Simulation summary

DFT-r2SCAN gives CsFe2P4 (Fddd) a total magnetic moment of 0.00 μB/formula unit.
r2SCAN+rVV10 predicts that Cs7Tl6In5 (R3c) has a magnetic moment of 0.00 μB per formula unit.
rVV10 gives S6 Ta1 V2 (R$\bar{3}$) (remark: another spin order may be lower) a net moment per formula unit of 2.30 μB.
r2SCAN+rVV10 predicts that TiMnAuP (Pm) has a total magnetic moment of 2.41 μB/formula unit.
DFT-r2SCAN gives LiCoNbSe4 (P3m1) a magnetic moment of 0.00 μB/formula unit.
DFT-r2SCAN predicts that O4 Si1 V2 (Fddd) has a net magnetisation of 0.00 μB per formula unit.
DFT-r2SCAN predicts that IrPdO4 (Cmmm) (remark: another spin order may be lower) has a total spin moment of 1.18 μB per formula unit.
DFT-HSE06 predicts that Hf1 N1 O3 Ta1 (P2$_{1}$) has a net moment per formula unit of 0.00 μB.
HSE06+D3(BJ) predicts that Se2 V1 (P6$_{3}$mc) (remark: another spin order may be lower) has a total spin moment of 1.03 μB per formula unit.
r2SCAN+rVV10 gives Ba4CdSn6 (P-6m2) a total spin moment per formula unit of 0.00 μB.
DFT-r2SCAN predicts that BiGaO3 (P21/m) has a magnetic moment of 0.00 μB/formula unit.
DFT-PBEsol predicts that Ge1 Mo1 Sb1 (P4/nmm) has a total spin moment of 0.00 μB per formula unit.
PBEsol+SOC predicts that Pb2MnWO6 (C2/m) (remark: another spin order may be lower) has a net moment of 4.99 μB/formula unit.
DFT-r2SCAN predicts that LuRhCo (Imma) (remark: another spin order may be lower) has a net magnetisation of 1.61 μB per formula unit.
DFT-r2SCAN predicts that Be2 Cu1 Ga1 Se4 (I$\bar{4}$) has a magnetic moment of 0.00 μB per formula unit.
DFT-r2SCAN gives Co3 Ga4 (R$\bar{3}$m) a magnetic moment of 0.00 μB per formula unit.